Calculations on Hf$_4$NiPd$_7$Pb$_4$ (space group P$\bar{4}$3m, #215) with DFT (r2SCAN) yield an enthalpy of formation of -0.45 eV/atom. Calculations on CsKCdH$_4$ (space group Cmcm, #63) with DFT (r2SCAN) yield an enthalpy of formation of -0.23 eV/atom. Calculations on MgZnHfO4 (space group Cm) with r2SCAN+rVV10 (remark: doubtful: it includes the strain energy of another functional's geometry) yield an enthalpy of formation of -2.98 eV/atom. Calculations on Sc3PdSn3 (space group C2/m) with DFT (r2SCAN) yield an enthalpy of formation of -0.73 eV/atom.